DFT results

Compound & Symmetry & Case & Functional & Remark & Result \\
\hline
GaAuBa & #194 & - & DFT-r2SCAN & - & plasma frequency ω$_{p}$ 3.90 eV; root mean square (RMS) electron velocity on the Fermi surface 5.92 ×10⁵ m/s; ρλ 21.9 ×10⁻¹⁶ Ω m²; plasma frequency along the direction where it is lowest 2.03 eV; largest principal plasma frequency 4.55 eV; ρλ along the most favorable axis 16.9 ×10⁻¹⁶ Ω m² \\
Sn$_{3}$PaLi$_{2}$Se$_{6}$ & #12 & - & r²SCAN+rVV10 & - & number of 6d electrons per protactinium atom in filled states 2.5; number of 5f electrons per protactinium atom in filled states 1.9; barycentre of the filled part of the Pa 5f band referenced to the valence band edge E$_{v}$ -0.97 eV; number of 5s electrons per tin atom in filled states 1.9; barycentre of the filled part of the Sn 5s band referenced to the valence band edge E$_{v}$ -6.25 eV; number of 5p electrons per tin atom in filled states 1.6 \\
zircon-type ZrSiO$_{4}$ & - & nitrogen dopant on an oxygen site (N$_{O}$) & DFT-HSE06 & the host may rearrange around N_O(+4) & M$_{tot}$ (q = +4) 1 μB \\
RhCsH$_{4}$ & #15 & - & DFT-r2SCAN & - & energy spacing of the two uppermost valence bands 0.00 eV \\
AlMg$_{2}$CuSe$_{4}$ & #82 & carriers: electrons & full matrix elements in PBEsol, on HSE06's bands & - & electron mobility μ$_{e}$ (full matrix elements) 560 cm² V⁻¹ s⁻¹ \\
Sr6Te3Se2S & C2/m & - & r²SCAN+rVV10 & - & linear strain along a (%) per 1% increase in volume 0.34; Δb/b (%) per 1% ΔV/V 0.33; percent expansion of the c axis for 1% volume expansion 0.33 \\
GaCd$_{2}$Pt$_{3}$ & #166 & - & DFT-r2SCAN & - & avg. Bader charge (Pt) -0.69 e; avg. Bader charge (Cd) 0.66 e; avg. Bader charge (Ga) 0.74 e \\
Sn$_{2}$Cu$_{2}$Y & #12 & - & DFT-r2SCAN & - & DOS at E$_{F}$ with SOC 0.23 per eV per atom \\
Sn$_{3}$Au$_{2}$Sc$_{3}$ & #189 & - & PET-OMat-S (machine-learned potential) & - & bulk elastic modulus 82 GPa \\
Nb$_{2}$ZnTe$_{4}$ & #8 & - & the learned potential PET-MAD, at its own relaxed structure and not DFT's & - & mean atomic volume of the MLFF-optimized structure 26.37 Å³ per atom; E$_{f}$ (MLIP energies, MLIP-relaxed geometries) -0.485 eV/atom; MLIP energy above competing phases (MLIP-relaxed structures) 85 meV/atom \\
AgCl$_{2}$F$_{2}$ & #127 & - & DFT-HSE06 & - & calculated direct gap E$_{g}$^dir 2.40 eV \\
La$_{6}$CN$_{2}$F$_{3}$ & #12 & - & DFT-r2SCAN & - & σ$_{abs}$/V for a small spherical nanoparticle in water at λ = 400–700 nm 33 μm²/μm³; σ$_{abs}$/V for a small spherical nanoparticle in water at λ = 700–1350 nm 11 μm²/μm³ \\
NiMgO$_{3}$ & #62 & - & r²SCAN+U & - & magnitude of the Ni quadrupole coupling constant 8.01 MHz; highest pure quadrupole resonance frequency of nickel 4.55 MHz \\
Ir$_{2}$Ni & #139 & - & DFT-r2SCAN & - & calculated bandgap 0.00 eV \\
P$\bar{3}$m1 CaMg$_{2}$N$_{2}$(10$\bar{1}$1) on Fd$\bar{3}$m Si(111), coincidence cell 2 & - & - & r²SCAN+rVV10 & - & minimum distance across the interface d$_{min}$ 1.76 angstrom \\
IrMgKCl$_{6}$ & #163 & - & r²SCAN+rVV10 & - & max. phonon frequency 338 cm⁻¹; highest zone-centre LO frequency 338 cm⁻¹; centroid of the phonon DOS 188 cm⁻¹; Debye characteristic temperature from the first moment of the phonon spectrum 361 K; largest gap in the vibrational density of states (VDOS) 32 cm⁻¹; zero-point energy correction 35.0 meV/atom \\